| formula | space group | case | method | remark | result |
|---|---|---|---|---|---|
| orthorhombic YAlC | Cmcm | - | r²SCAN | - | ħΩ_p 2.8 eV; v_F,rms 0.63 ×10⁶ m/s; logarithmic moment ω_ln of the Eliashberg function 32 meV; root-mean-square phonon energy ħω_2 weighted by electron–phonon coupling 44 meV; electron-phonon coupling constant λ times mean square phonon energy 350 meV²; λ-weighted median phonon energy 33 meV |
| Nb4AlB | P4/mcc | - | r²SCAN | - | unscreened intraband plasma energy 3.20 eV; lowest principal unscreened plasma frequency 2.89 eV; energy of the lowest plasmon mode 20.42 eV; solar absorptance α_s (opaque) 41 %; T_lum (film thickness 10 nm) 16 %; hyperbolic bandwidth 0.00 eV |
| Ba3W2O9 | R-3c | V on W's site, in the growth that favours it most | r²SCAN with HSE06 band edges | further charges may be stable | charge-state +1 formation energy (E_F at the VB maximum) 1.11 eV; charge-state 0 formation energy (E_F at the VB maximum) 2.01 eV; charge-state -1 formation energy (E_F at the VB maximum) 3.25 eV; charge-state -2 formation energy (E_F at the VB maximum) 7.67 eV |
| trigonal CsPdPuCl₆ | P312 | - | r²SCAN+U | - | site-projected magnetic moment of Pd -1.25 μ_B; site-projected magnetic moment of Pu 4.70 μ_B; site-projected magnetic moment of Cl -0.11 μ_B |